lacunar spinel GaNb4S8
functional: DFT-PBE
unit cell volume: 1021 Å³
number of formula units Z: 4